{"formula": "Ag3NSeO3", "sg": "R3c", "case": "N vacancy", "xc": "HSE", "transition level above valence band (+1/0) [eV]": 1.06, "transition level below conduction band (+1/0) [eV]": 0.79, "transition level above valence band (0/-1) [eV]": 1.40, "transition level below conduction band (0/-1) [eV]": 0.45}
{"formula": "Hf–O glass (33.3 at.% Hf and 66.7 at.% O)", "case": "tellurium dopant on a hafnium site, mean over sites", "xc": "HSE", "remark": "this method failed its lab check; a learned potential made the glass", "transition level above valence band (+2/0) [eV]": 2.20, "transition level below conduction band (+2/0) [eV]": 3.42}
{"formula": "rhombohedral O12 Tm6 U1", "sg": "R-3", "case": "carbon dopant on an oxygen site, site 18f at 0.03 0.2 0.89", "xc": "HSE", "remark": "4f levels left out", "transition level above valence band (+4/+3) [eV]": 2.04, "transition level below conduction band (+4/+3) [eV]": 1.68, "transition level above valence band (+3/+1) [eV]": 2.65, "transition level below conduction band (+3/+1) [eV]": 1.07}
{"formula": "In–Ga–Zn–O glass (14.3 at.% In, 14.3 at.% Ga, 14.3 at.% Zn and 57.1 at.% O)", "case": "rhenium dopant on an indium site, mean over sites", "xc": "r²SCAN", "remark": "the same calculation in HSE06 failed its lab check; a learned potential made the glass; only 2 of 6 sites gave a value", "transition level above valence band (+1/0) [eV]": 2.19, "transition level above valence band (+2/0) [eV]": 2.16}
{"formula": "orthorhombic O9 S2 Tl1 V1", "sg": "P212121", "case": "titanium dopant on a vanadium site", "xc": "r²SCAN with HSE06 band edges", "remark": "further charges may be stable", "transition level above valence band (+1/-1) [eV]": 1.21, "transition level below conduction band (+1/-1) [eV]": 1.51}
{"formula": "rhombohedral ordered Ga0.5Al0.5Sb", "sg": "R3m", "case": "silicon dopant on an aluminum site", "xc": "HSE", "transition level above valence band (+1/0) [eV]": 1.05, "transition level below conduction band (+1/0) [eV]": 0.00}
{"formula": "monoclinic tungstic oxide (WO3)", "sg": "P21/c", "case": "antimony dopant on a tungsten site", "xc": "r²SCAN with HSE06 band edges", "transition level above valence band (0/-1) [eV]": 0.97, "transition level below conduction band (0/-1) [eV]": 2.12}
{"formula": "monoclinic Nb1 S4", "sg": "C2/c", "case": "fluorine dopant on a sulfur site, site 8f at 0.23 0.31 0.76", "xc": "r²SCAN+rVV10 with HSE06 band edges", "remark": "further charges may be stable", "transition level above valence band (0/-1) [eV]": 0.49, "transition level below conduction band (0/-1) [eV]": 1.11}
{"formula": "zinc(II) oxide (ZnO)", "case": "sulfur dopant on an oxygen site complexed with a vacancy on the oxygen sublattice", "xc": "r²SCAN", "transition level above valence band (+2/0) [eV]": 0.69}
{"formula": "orthorhombic strontium yttrate (SrY2O4)", "sg": "Cmcm", "case": "antisite strontium on the yttrium sublattice", "xc": "r²SCAN with HSE06 band edges", "remark": "further charges may be stable", "transition level above valence band (0/-1) [eV]": 1.07, "transition level below conduction band (0/-1) [eV]": 3.62}
{"formula": "tetragonal K1 Na1 Nd1 O5 Ta1", "sg": "P4/nmm", "case": "barium dopant on a potassium site", "xc": "DD-RSH-CAM", "remark": "further charges may be stable; 4f levels left out", "transition level above valence band (+1/0) [eV]": 6.05, "transition level below conduction band (+1/0) [eV]": 0.76}
{"formula": "SrCa3Hf4O12", "sg": "Pm", "case": "Sr vacancy", "xc": "DD-RSH-CAM", "remark": "further charges may be stable", "transition level above valence band (+4/+3) [eV]": 0.98, "transition level below conduction band (+4/+3) [eV]": 6.53, "transition level above valence band (+3/+2) [eV]": 1.28, "transition level below conduction band (+3/+2) [eV]": 6.24, "transition level above valence band (+2/-1) [eV]": 1.99, "transition level below conduction band (+2/-1) [eV]": 5.52}
{"formula": "4H-carborundum", "case": "carbon–silicon divacancy", "xc": "r²SCAN", "transition level above valence band (+1/0) [eV]": 0.63, "transition level above valence band (0/-1) [eV]": 1.61, "transition level above valence band (-1/-2) [eV]": 1.98, "transition level above valence band (-2/-3) [eV]": 2.65}
{"formula": "Hg4BeSe5", "sg": "I-4", "case": "Hg vacancy", "xc": "HSE", "remark": "further charges may be stable", "transition level above valence band (+2/0) [eV]": 0.26, "transition level below conduction band (+2/0) [eV]": 0.36, "transition level above valence band (0/-2) [eV]": 0.45, "transition level below conduction band (0/-2) [eV]": 0.17}
{"formula": "orthorhombic C2A (Ca2Al2O5)", "sg": "Ima2", "case": "chromium dopant on an aluminum site, site 4a at 0 0 0.49", "xc": "r²SCAN with HSE06 band edges", "remark": "further charges may be stable", "transition level above valence band (+2/+1) [eV]": 0.29, "transition level below conduction band (+2/+1) [eV]": 5.01, "transition level above valence band (+1/0) [eV]": 1.50, "transition level below conduction band (+1/0) [eV]": 3.80, "transition level above valence band (0/-1) [eV]": 4.49, "transition level below conduction band (0/-1) [eV]": 0.81}
{"formula": "diamond (carbon)", "case": "phosphorus-vacancy complex", "xc": "HSE", "transition level above valence band (+1/0) [eV]": 0.22, "transition level below conduction band (+1/0) [eV]": 5.08, "transition level above valence band (0/-1) [eV]": 0.97, "transition level below conduction band (0/-1) [eV]": 4.34}
{"formula": "tetragonal B2 C2 Ca1", "sg": "I4/mcm", "case": "hydrogen interstitial defect", "xc": "DD-RSH-CAM", "transition level above valence band (+1/0) [eV]": 0.91, "transition level below conduction band (+1/0) [eV]": 0.03}
{"formula": "cubic ordered Hg0.25Cd0.75Te", "sg": "P-43m", "case": "lithium dopant on a mercury site", "xc": "DD-RSH-CAM", "transition level above valence band (0/-1) [eV]": 0.04, "transition level below conduction band (0/-1) [eV]": 1.40}
{"formula": "double perovskite Sr2DyNbO6", "case": "antisite strontium on the dysprosium sublattice", "xc": "r²SCAN with HSE06 band edges", "remark": "4f levels left out", "transition level above valence band (0/-1) [eV]": 1.01, "transition level below conduction band (0/-1) [eV]": 3.86}
{"formula": "tetragonal Ca1 O8 V2 Zr1", "sg": "I-4m2", "case": "vacancy on the zirconium sublattice", "xc": "r²SCAN with HSE06 band edges", "remark": "further charges may be stable", "transition level above valence band (-3/-4) [eV]": 2.22, "transition level below conduction band (-3/-4) [eV]": 1.76}
{"formula": "InAl2P3", "sg": "Cc", "case": "interstitial H", "xc": "HSE", "transition level above valence band (+1/-1) [eV]": 1.38, "transition level below conduction band (+1/-1) [eV]": 0.94}
{"formula": "tetragonal K2 O12 P4 Sr1", "sg": "I-4", "case": "oxygen self-interstitial", "xc": "r²SCAN with HSE06 band edges", "transition level above valence band (+1/0) [eV]": 1.65, "transition level below conduction band (+1/0) [eV]": 6.00, "transition level above valence band (-1/-2) [eV]": 4.23, "transition level below conduction band (-1/-2) [eV]": 3.42}
{"formula": "orthorhombic Al1 O4 Si1 Tl1", "sg": "Pnma", "case": "titanium dopant on an aluminum site", "xc": "DD-RSH-CAM", "remark": "further charges may be stable", "transition level above valence band (+1/0) [eV]": 4.57}
{"formula": "tetragonal ordered BeSn0.5Ge0.5P2", "sg": "I-4", "case": "manganese dopant on a tin site", "xc": "HSE", "transition level above valence band (0/-1) [eV]": 0.32, "transition level below conduction band (0/-1) [eV]": 1.31, "transition level above valence band (-1/-2) [eV]": 0.91, "transition level below conduction band (-1/-2) [eV]": 0.72}
{"formula": "monoclinic ordered ZnTe0.5S0.5", "sg": "Cm", "case": "vacancy on the tellurium sublattice, site 2a at 0.43 0 0.79", "xc": "HSE", "remark": "further charges may be stable", "transition level above valence band (+2/0) [eV]": 0.99, "transition level below conduction band (+2/0) [eV]": 1.11}
{"formula": "cubic ordered CdTe0.75Se0.25", "sg": "P-43m", "case": "selenium self-interstitial", "xc": "HSE", "remark": "further charges may be stable", "transition level above valence band (+2/0) [eV]": 0.11, "transition level below conduction band (+2/0) [eV]": 1.34}
{"formula": "tetragonal Ag1 Cd1 Cu1 Se4 Sn1", "sg": "I-4", "case": "vacancy on the tin sublattice", "xc": "r²SCAN+rVV10 with HSE06 band edges", "transition level above valence band (+2/+1) [eV]": 0.17, "transition level below conduction band (+2/+1) [eV]": 0.44}
{"formula": "clinopyroxene magnesium metagermanate", "case": "iron dopant on a magnesium site, site 4e at 0 0.09 0.25", "xc": "r²SCAN with HSE06 band edges", "transition level above valence band (+1/0) [eV]": 2.94, "transition level below conduction band (+1/0) [eV]": 1.65}
{"formula": "orthorhombic Cu1 Hf1 S4 Sc1", "sg": "Imma", "case": "magnesium dopant on a copper site", "xc": "r²SCAN with HSE06 band edges", "remark": "further charges may be stable", "transition level above valence band (+1/0) [eV]": 0.89, "transition level below conduction band (+1/0) [eV]": 0.01}
{"formula": "tetragonal ordered Cd0.2Zn0.8O", "sg": "I-4m2", "case": "fluorine dopant on an oxygen site, site 4f at 0 0.5 0.06", "xc": "HSE", "transition level above valence band (+1/0) [eV]": 1.86, "transition level below conduction band (+1/0) [eV]": 0.02}
{"formula": "rhombohedral B6 Hf1 O18 Sr7", "sg": "R-3", "case": "niobium dopant on a hafnium site", "xc": "HSE", "transition level above valence band (+1/0) [eV]": 3.14, "transition level below conduction band (+1/0) [eV]": 2.98, "transition level above valence band (0/-1) [eV]": 4.21, "transition level below conduction band (0/-1) [eV]": 1.91, "transition level above valence band (-1/-2) [eV]": 5.18, "transition level below conduction band (-1/-2) [eV]": 0.94}
{"formula": "triclinic Mg4 N4 Ti1", "sg": "P-1", "case": "antisite titanium on the magnesium sublattice, site 2i at 0.25 0.74 0.5", "xc": "DD-RSH-CAM", "remark": "further charges may be stable", "transition level above valence band (+2/+1) [eV]": 2.19, "transition level below conduction band (+2/+1) [eV]": 1.06}